We ran rVV10 on PbCdSe2 (space group R3m) and found that its lowest optical phonon at the zone centre (negative if imaginary) is 25.30 cm⁻¹.